First-principles data

At the DFT (r2SCAN) level, Y3Sc2In3 in Immm shows a free-carrier plasma frequency of 2.68 eV, an rms Fermi velocity ⟨v_F²⟩^(1/2) of 2.92 ×10⁵ m/s, a λ × ρ$_{0}$ of 22.1 ×10⁻¹⁶ Ω m², a smallest intraband plasma frequency of 1.73 eV, a max. plasma freq. of 3.09 eV and a product of resistivity and electron mean free path along the most favourable axis of 17.4 ×10⁻¹⁶ Ω m². At the DFT-PBEsol level, NbRu$_{2}$Pt in P4/mmm shows a bulk modulus B of 300 GPa.